DFT results

Crystal  Space group  Theory  a-axis resistivity at 300 K [micro-ohm cm]  Resistivity parallel to c at 300 K [micro-ohm cm]
ZrNi2Al5  I4/mmm  r²SCAN  11  25